Task: estimate the PBEsol+DMFT result for IrMgRhSc [F-43m, #216].
Answer: electronic specific heat coefficient 4.196 mJ/(mol K²)

Q: What does DFT-r2SCAN give for CuPd<sub>2</sub>Rh [P4/mmm, #123]?
A: The convex hull distance ΔE<sub>hull</sub> is 58 meV per atom, the cohesive energy (E<sub>coh</sub>) is 4.39 eV per atom, the D(E<sub>F</sub>) is 0.58 per eV per atom, the γ<sub>band</sub> is 5.52 mJ/(mol K²) and the mass density is 11.33 g/cm³.